Calculated properties

Compound; Theory; Remark; Result
amorphous ZrO2 with a largely disordered CuTi metal gate, interfacial oxygen 4.5 nm⁻²; DFT-r2SCAN; a learned potential made the glass; work function of the parted electrode 4.039 eV
amorphous HfO2 with a Cu metal gate; DFT-r2SCAN; a learned potential made the glass; "work function of the parted electrode 4.281 eV; unrelaxed work of separation 1.298 J/m²"
amorphous Al2O3 with a crystalline BeCr metal gate, interfacial oxygen 2 nm⁻²; DFT-r2SCAN; a learned potential made the glass; "work function of the parted electrode 4.728 eV; unrelaxed work of separation 2.284 J/m²"
largely disordered MoTl on amorphous HfO2 with 4.5 O/nm² between them; DFT-r2SCAN; a learned potential made the glass; work function of the parted electrode 4.435 eV
amorphous ZrO2 with a Ba metal gate; DFT-r2SCAN; a learned potential made the glass; work function of the parted electrode 2.36 eV
amorphous ZrO2 with a crystalline Ti3MoN4 metal gate, interfacial oxygen 7 nm⁻²; DFT-r2SCAN; a learned potential made the glass; work function of the parted electrode 6.204 eV
NbTl on amorphous HfSiO4; DFT-r2SCAN; a learned potential made the glass; "work function of the parted electrode 3.831 eV; unrelaxed work of separation 0.254 J/m²"
amorphous HfO2 with a HfPt metal gate; DFT-r2SCAN; a learned potential made the glass; "work function of the parted electrode 3.68 eV; unrelaxed work of separation 3.35 J/m²"
amorphous ZrO2 with a crystalline Hf3NbC4 metal gate; DFT-r2SCAN; a learned potential made the glass; "work function of the parted electrode 3.379 eV; unrelaxed work of separation 2.238 J/m²"
amorphous Al2O3 with an AlTc metal gate; DFT-r2SCAN; a learned potential made the glass; "work function of the parted electrode 4.20 eV; unrelaxed work of separation 1.81 J/m²"
amorphous Al2O3 with a Ni3In metal gate; DFT-r2SCAN; a learned potential made the glass; "work function of the parted electrode 4.234 eV; unrelaxed work of separation 0.713 J/m²"
amorphous ZrO2 with a largely disordered Ir3Lu metal gate, interfacial oxygen 7 nm⁻²; DFT-r2SCAN; a learned potential made the glass; work function of the parted electrode 4.473 eV
amorphous HfSiO4 with a crystalline AuRu metal gate, interfacial oxygen 7 nm⁻²; DFT-r2SCAN; a learned potential made the glass; "work function of the parted electrode 5.921 eV; unrelaxed work of separation 1.541 J/m²"
amorphous ZrO2 with a crystalline V3TaC4 metal gate, interfacial oxygen 2 nm⁻²; DFT-r2SCAN; a learned potential made the glass; "work function of the parted electrode 5.290 eV; unrelaxed work of separation 2.654 J/m²"
amorphous Al2O3 with a Rh3Ta metal gate; DFT-r2SCAN; a learned potential made the glass; "work function of the parted electrode 4.43 eV; unrelaxed work of separation 1.71 J/m²"
amorphous HfO2 with a crystalline Hf3Re metal gate, interfacial oxygen 2 nm⁻²; DFT-r2SCAN; a learned potential made the glass; "work function of the parted electrode 4.033 eV; unrelaxed work of separation 3.906 J/m²"
crystalline Ni on amorphous Al2O3 with 7 O/nm² between them; DFT-r2SCAN; a learned potential made the glass; "work function of the parted electrode 6.242 eV; unrelaxed work of separation 2.034 J/m²"
amorphous HfO2 with a crystalline V3HfN4 metal gate, interfacial oxygen 7 nm⁻²; DFT-r2SCAN; a learned potential made the glass; work function of the parted electrode 6.137 eV
crystalline HfYC2 on amorphous ZrO2; DFT-r2SCAN; a learned potential made the glass; "work function of the parted electrode 4.210 eV; unrelaxed work of separation 4.421 J/m²"
largely disordered Pt3Y on amorphous HfO2 with 4.5 O/nm² between them; DFT-r2SCAN; a learned potential made the glass; work function of the parted electrode 3.825 eV
amorphous HfO2 with a largely disordered CrHf metal gate; DFT-r2SCAN; a learned potential made the glass; "work function of the parted electrode 3.575 eV; unrelaxed work of separation 4.003 J/m²"